Q: What does r²SCAN give for Hf2ZrIr2In3 in Amm2?
A: The bulk modulus is 141 GPa.

Task: estimate the r²SCAN result for Ba7Pd4Pt in Cm.
Answer: bulk modulus 26 GPa

Q: What does r2SCAN+rVV10 give for Hg3In2Se6 in R3, No. 146?
A: The bulk modulus is 34 GPa.

Task: estimate the GGA-PBEsol result for Cs2AgGeBr5Cl in I4mm, No. 107.
Answer: bulk modulus 31 GPa

Q: What does r²SCAN give for Ta4Co2C in Fd-3m, No. 227?
A: The bulk modulus is 246 GPa.

Task: estimate the GGA-PBEsol result for YBiO2S in P3m1, No. 156.
Answer: bulk modulus 117 GPa

Q: What does r²SCAN give for Sc(HPO4)(H2PO4)·H2O in P21/c?
A: The bulk modulus is 28 GPa.

Task: estimate the r²SCAN result for brizziite (sodium metaantimonate).
Answer: bulk modulus 85 GPa

Q: What does r2SCAN+rVV10 give for C24H16HgMn2N4S6Sb2 in P-1?
A: The bulk modulus is 16 GPa.

Task: estimate the r²SCAN result for Nb4Ru5In in P4/mmm, No. 123.
Answer: bulk modulus 221 GPa

Task: estimate the GGA-PBEsol result for Sr2Au4ZnAgAl4 in C2/m, No. 12.
Answer: bulk modulus 75 GPa

Q: What does r2SCAN+D3(BJ) give for NiO2 in P63mc?
A: The bulk modulus is 80 GPa.

Q: What does r²SCAN give for Pd2IrO6 in Pnnm, No. 58?
A: The bulk modulus is 206 GPa.

Q: What does PET-OMat-S (machine-learned potential) give for Zr6GaZn in P-6m2, No. 187?
A: The bulk modulus is 95 GPa.

Task: estimate the HSE06+D3(BJ) result for Na2ThBr6 in P-31m.
Answer: bulk modulus 14 GPa

Task: estimate the r²SCAN result for CuGe in Imma, No. 74.
Answer: bulk modulus 106 GPa

Task: estimate the r2SCAN+rVV10 result for (C8H14N2)Cl2 in P-1, No. 2.
Answer: bulk modulus 16 GPa

Q: What does r²SCAN give for Ba3Sr3Pb2SbGe3 in C2?
A: The bulk modulus is 32 GPa.

Task: estimate the HSEsol result for Zr3Al in Pm-3m.
Answer: bulk modulus 109 GPa

Task: estimate the r²SCAN result for SrCa3Zn4 in P4/mmm, No. 123.
Answer: bulk modulus 34 GPa

Q: What does r²SCAN give for Ba3Be3AsP2H3 in R3, No. 146?
A: The bulk modulus is 60 GPa.

Q: What does r2SCAN+rVV10 give for Cs2BiHgI6 in Fm-3m, No. 225?
A: The bulk modulus is 21 GPa.

Task: estimate the PET-OMat-S (machine-learned potential) result for V9Ir in C2/m, No. 12.
Answer: bulk modulus 196 GPa

Q: What does r²SCAN give for NbGaSi in I41/amd, No. 141?
A: The bulk modulus is 160 GPa.